Computed values

| formula | symmetry | functional | result |
|---|---|---|---|
| Sc3Ag2 | I4/mmm | r²SCAN | plasma frequency 3.23 eV; rms Fermi velocity 3.34 ×10⁵ m/s; resistivity times mean free path 17.9 ×10⁻¹⁶ Ω m²; lowest plasma frequency 1.24 eV; highest plasma frequency 3.86 eV; resistivity times mean free path along best axis 12.8 ×10⁻¹⁶ Ω m² |
| Ti2CTe | R3m | r²SCAN | plasma frequency 2.87 eV; rms Fermi velocity 4.55 ×10⁵ m/s; resistivity times mean free path 27.7 ×10⁻¹⁶ Ω m²; lowest plasma frequency 2.53 eV; highest plasma frequency 3.03 eV; resistivity times mean free path along best axis 25.1 ×10⁻¹⁶ Ω m² |
| Pd₂YO₄ | No. 88 | r²SCAN | plasma frequency 2.73 eV; rms Fermi velocity 3.47 ×10⁵ m/s; resistivity times mean free path 26.9 ×10⁻¹⁶ Ω m²; lowest plasma frequency 0.35 eV; highest plasma frequency 3.34 eV; resistivity times mean free path along best axis 18.2 ×10⁻¹⁶ Ω m² |
| CuRhNiFe | No. 216 | r²SCAN | plasma frequency 4.77 eV; rms Fermi velocity 5.70 ×10⁵ m/s; resistivity times mean free path 14.3 ×10⁻¹⁶ Ω m²; spin polarisation of current 65 % |
| ZrHfCTe | No. 186 | r²SCAN | plasma frequency 3.39 eV; rms Fermi velocity 6.50 ×10⁵ m/s; resistivity times mean free path 28.5 ×10⁻¹⁶ Ω m²; lowest plasma frequency 3.03 eV; highest plasma frequency 3.56 eV; resistivity times mean free path along best axis 25.2 ×10⁻¹⁶ Ω m² |
| Y₆GeTe₂S₃ | No. 12 | r²SCAN | plasma frequency 3.32 eV; rms Fermi velocity 5.35 ×10⁵ m/s; resistivity times mean free path 24.6 ×10⁻¹⁶ Ω m²; lowest plasma frequency 3.08 eV; highest plasma frequency 3.49 eV; resistivity times mean free path along best axis 21.8 ×10⁻¹⁶ Ω m² |
| ZnMg₂Ca₃ | No. 123 | r²SCAN | plasma frequency 5.19 eV; rms Fermi velocity 6.40 ×10⁵ m/s; resistivity times mean free path 12.8 ×10⁻¹⁶ Ω m²; lowest plasma frequency 5.09 eV; highest plasma frequency 5.40 eV; resistivity times mean free path along best axis 12.1 ×10⁻¹⁶ Ω m² |
| Y4BiSe3 | Cmmm | r2SCAN+rVV10 | plasma frequency 3.56 eV; rms Fermi velocity 5.51 ×10⁵ m/s; resistivity times mean free path 22.5 ×10⁻¹⁶ Ω m²; lowest plasma frequency 3.23 eV; highest plasma frequency 3.77 eV; resistivity times mean free path along best axis 19.7 ×10⁻¹⁶ Ω m² |
| Ni₆Sc₂B | No. 166 | r²SCAN | plasma frequency 2.93 eV; rms Fermi velocity 2.93 ×10⁵ m/s; resistivity times mean free path 18.1 ×10⁻¹⁶ Ω m²; lowest plasma frequency 2.49 eV; highest plasma frequency 3.64 eV; resistivity times mean free path along best axis 11.9 ×10⁻¹⁶ Ω m² |
| MnNb₂Si₃ | No. 194 | r²SCAN | plasma frequency 2.53 eV; rms Fermi velocity 3.09 ×10⁵ m/s; resistivity times mean free path 26.0 ×10⁻¹⁶ Ω m²; lowest plasma frequency 2.45 eV; highest plasma frequency 2.57 eV; resistivity times mean free path along best axis 24.5 ×10⁻¹⁶ Ω m² |
| Fe5NiAl6 | Cmmm | r²SCAN | plasma frequency 2.64 eV; rms Fermi velocity 2.85 ×10⁵ m/s; resistivity times mean free path 21.7 ×10⁻¹⁶ Ω m²; lowest plasma frequency 2.54 eV; highest plasma frequency 2.82 eV; resistivity times mean free path along best axis 19.5 ×10⁻¹⁶ Ω m² |
| GaMgLa₆ | No. 139 | r²SCAN | plasma frequency 2.49 eV; rms Fermi velocity 3.14 ×10⁵ m/s; resistivity times mean free path 27.4 ×10⁻¹⁶ Ω m²; lowest plasma frequency 1.42 eV; highest plasma frequency 2.88 eV; resistivity times mean free path along best axis 21.0 ×10⁻¹⁶ Ω m² |
| ScPd2Pt5 | I4/mmm | r²SCAN | plasma frequency 4.29 eV; rms Fermi velocity 3.18 ×10⁵ m/s; resistivity times mean free path 10.5 ×10⁻¹⁶ Ω m²; lowest plasma frequency 3.04 eV; highest plasma frequency 4.80 eV; resistivity times mean free path along best axis 8.57 ×10⁻¹⁶ Ω m² |
| InNi₅Te | No. 123 | r²SCAN | plasma frequency 3.53 eV; rms Fermi velocity 3.30 ×10⁵ m/s; resistivity times mean free path 14.2 ×10⁻¹⁶ Ω m²; lowest plasma frequency 3.28 eV; highest plasma frequency 3.98 eV; resistivity times mean free path along best axis 12.0 ×10⁻¹⁶ Ω m² |
| Zn₂AgMgBa | No. 44 | r²SCAN | plasma frequency 4.95 eV; rms Fermi velocity 6.30 ×10⁵ m/s; resistivity times mean free path 13.6 ×10⁻¹⁶ Ω m²; lowest plasma frequency 4.45 eV; highest plasma frequency 5.26 eV; resistivity times mean free path along best axis 12.0 ×10⁻¹⁶ Ω m² |
| Co₃Mn₂Cr | No. 65 | r²SCAN | plasma frequency 2.50 eV; rms Fermi velocity 2.27 ×10⁵ m/s; resistivity times mean free path 20.7 ×10⁻¹⁶ Ω m²; lowest plasma frequency 2.24 eV; highest plasma frequency 2.74 eV; resistivity times mean free path along best axis 17.5 ×10⁻¹⁶ Ω m² |